DFT results

C₁₂H₁₀N₂O₅Pb in Cc was studied in r2SCAN+rVV10, where its NN H–O separation equals 0.99 Å, its NN H–C separation equals 1.08 Å, its NN C–O separation equals 1.26 Å, its NN N–C separation equals 1.33 Å, its d_NN(C–C) equals 1.39 Å and its NN Pb–O separation equals 2.48 Å. Within DFT (r2SCAN), Ca₃Ga₂In in P4/mmm is found to have an elastic tensor component C11 of 58.4 GPa, an elastic tensor component C12 of 31.3 GPa, an elastic tensor component C13 of 32.4 GPa, an elastic tensor component C33 of 57.5 GPa, an elastic tensor component C44 of 43.6 GPa and an elastic tensor component C66 of 43.7 GPa. Within DFT (r2SCAN), NaPd₃Si₂ in Imm2 is found to have a theoretical band gap of 0.0 eV. Within r2SCAN+rVV10, RbSb₂ in C2/m is found to have an elastic tensor component C46 of 1.2 GPa. Within DFT (r2SCAN), BaRaSe₂ in R3̄m (at the lattice parameters of RaSrSe₂) (remark: without LO-TO splitting) is found to have a highest-frequency Γ mode without LO–TO splitting of 147 1/cm. Within r2SCAN+rVV10, LaNaSe₄ in P4/nbm is found to have an absolute value of the nuclear quadrupole coupling constant of lanthanum of 3.10 MHz, a La NQR frequency ν_NQR (highest line) of 0.664 MHz, an electric field gradient V_zz at Se of 54.8 ×10²¹ V/m² and an electric field gradient asymmetry η at the selenium nucleus of 0.08. HfSn3O8 in P2/m was studied in DFT (r2SCAN), where its calculated density equals 7.50 g/cm3, its E_compound − E_competing phases equals 13 meV/atom and its crystal binding energy relative to isolated atoms equals 5.58 eV/atom. Within r2SCAN+rVV10, C16H15NO3 in P-1 is found to have a NN C–H separation of 1.08 Å, a d_NN(C–C) of 1.34 Å, a NN C–O separation of 1.37 Å and a NN C–N separation of 1.47 Å. Within r2SCAN+rVV10, Bi2Fe4O9 in Pbam is found to have an energy of cohesion of 4.95 eV/atom. Within DFT (r2SCAN), BaS₆Sc₄ in Cmcm is found to have an electric field gradient V_zz at Ba of -6.70 ×10²¹ V/m², an electric field gradient asymmetry η at the barium nucleus of 0.86, an absolute value of the nuclear quadrupole coupling constant of barium of 38.3 MHz and a Ba NQR frequency ν_NQR (highest line) of 21.3 MHz. Cl₉Hg₂MnRb₃ in P3̄m1 was studied in r2SCAN+U+rVV10, where its Cl 3p electron count per atom (filled states) equals 5.7 and its chlorine 3p band centre (filled states only, valence band top at zero) equals -2.47 eV. Within r2SCAN with HSE06 band edges, N(O) in epsilon-silver vanadium oxide (4i site at (0.32, 0, 0.36), in equilibrium with the host's decomposition products) (remark: further charges may be stable) is found to have a formation energy at the VBM for charge state +3 of 1.03 eV, a formation energy at the VBM for charge state +2 of 1.95 eV, a formation energy at the VBM for charge state +1 of 3.04 eV, a formation energy at the VBM for charge state 0 of 4.15 eV and a formation energy at the VBM for charge state -1 of 5.20 eV. Within r2SCAN+rVV10, B3 calcium telluride is found to have a hydrostatic charge constant (d_h) of 0.0 pC/N, a largest shear component of the piezoelectric tensor d_ij of 37.3 pC/N and a max. thickness-shear k² of 14.1 %. Within Tersoff (force field), C₃Si₅ in R3m (+1% strain applied along the [0001] axis) is found to have a lowest zone-centre optic mode frequency (negative when imaginary) of 128.8 1/cm. Within r2SCAN+rVV10 shifted to the HSE06 gap, Cs₅PTe in P4/mmm is found to have a zero-frequency electronic refractive index of 2.33, an ε_inf of 5.41, a 589 nm refractive index of 3.03, an optical anisotropy Δn in the long-wavelength limit of 0.003, a birefringence (λ = 589 nm) of 0.310 and an optical absorption edge at 1 μm⁻¹ (direct transitions only) of 1.45 eV. A (0001)-oriented surface of Al₃Zn₂ in P3̄m1 (11.5 Å thick film) was studied in DFT (r2SCAN), where its electron work function equals 3.9 eV. Within r2SCAN shifted to the HSE06 gap, BaF₇GaZn in P2₁/c is found to have an index of refraction at 27° to the a-axis for a wavelength of 589 nm of 1.50, a n_b(589 nm) of 1.52 and a n (λ = 589 nm, E at 32° to c) of 1.52. Within PET-MAD-S 1.6 (machine-learned potential), BrCl₅Cs₂Ge in I4mm is found to have a B_0 of 12 GPa. Within DFT (r2SCAN), GaPd₆Pt in P4/mmm is found to have an avg. Bader charge (Pd) of -0.08 e, an avg. Bader charge (Pt) of -0.25 e and an avg. Bader charge (Ga) of 0.72 e. Within DFT (r2SCAN), Ge₂InYb₂ in P4/mbm is found to have a B_0 of 62 GPa. Within DFT-PBEsol, ZnC₄H₄Se₄ in C2 is found to have a lowest zone-centre optic mode frequency (negative when imaginary) of 35.55 1/cm, an average ε_∞ of 4.522 and an orientationally averaged refractive index in the long-wavelength limit of 2.127. Within r2SCAN+U, F₆KNiRh in Imma is found to have a theoretical smallest direct gap of 1.90 eV. Within r2SCAN+rVV10, PaSeSBr in P3m1 is found to have a conduction-band density-of-states effective mass of 23 m_e, an effective density of states in the conduction band at 300 K of 2.8e+21 cm⁻³, a ΔE to next CB of 0.00 eV, a hole eff. mass of 1.7 m_e, a hole density-of-states effective mass of 5.1 m_e and an effective density of states in the valence band at 300 K of 2.9e+20 cm⁻³. AuBa₂Ga₄In₃ in P4̄m2 was studied in DFT (r2SCAN), where its 450 nm reflectance equals 56 %, its 550 nm reflectance equals 59 %, its 633 nm reflectance equals 59 % and its 650 nm reflectance equals 59 %.